r2SCAN+rVV10 predicts that AgAuF4 in C2/c has a ΔH<sub>f</sub> of -1.25 eV atom⁻¹. r2SCAN meta-GGA predicts that eta-carbide W<sub>6</sub>Fe<sub>6</sub>C has a ΔH<sub>f</sub> of 0.05 eV atom⁻¹.